First-principles data

Crystal; Space group; Case; Functional; Maximum PF/τ at 300 K [×10¹⁰ W/(m K² s)]; Maximum PF/τ at 600 K [×10¹⁰ W/(m K² s)]; Maximum PF/τ at 900 K [×10¹⁰ W/(m K² s)]
PbC12N4H10Cl2; P-1; holes; r2SCAN + spin-orbit coupling; 8.8; 8.5; 7.4